Computed values

Q: What does SG4 give for CsSnGaF<sub>6</sub> (P1)?
A: The volume is 19 Å³ per atom.

Q: What does r2SCAN+rVV10 give for C<sub>6</sub>H<sub>4</sub>Cl<sub>2</sub>CoN<sub>2</sub> (Pnma)?
A: The magnetisation is 0.17 T.

Task: estimate the r2SCAN result for Co<sub>2</sub>Ge (P4/nmm).
Answer: site moments (Ge) -0.06 μB

Q: What does r2SCAN give for Cr2Nb11O8 (I4/mmm)?
A: The density is 7.35 g/cm³, the cohesive energy is 6.37 eV/atom and the states at Fermi level is 0.532 per eV per atom.